## ZrPtNi3Pd (space group Cc)
HSE06 results
remark: doubtful: it includes the strain energy of another functional's geometry
energy relative to the R3m order: -2.590 meV/atom